| Compound | Space group | Functional | Result |
|---|---|---|---|
| TaHfWC3 | Imm2 | MACE-MPA-0 (machine-learned potential) | cell volume (Z = 2) 135.5 Å³ |
| rutile-type iridium oxide | - | PET-OMat-S (machine-learned potential) | cell volume (Z = 2) 65.82 Å³ |
| Mn2Fe3Ga3 | Cm | r2SCAN | cell volume 210.1 Å³; number of atoms in the cell 16 |
| PtPd2Cu6 | C2/m, #12 | MACE-MPA-0 (machine-learned potential) | cell volume (Z = 2) 238.4 Å³ |
| KBaIr | P-3m1 | r2SCAN | cell volume (Z = 2) 284.2 Å³; volume per atom 47.36 Å³ |
| Sr2MgAl2In | Cm, #8 | r2SCAN | cell volume (12 atoms) 335.4 Å³ |
| Ba2CuTe3 | P-6, #174 | PBE | cell volume (Z = 1) 296.8 Å³ |
| HoLa2O4Cl | P4/mmm, #123 | Hartree-Fock | cell volume 160.0 Å³; number of atoms in the cell 8; volume per atom 20.00 Å³ |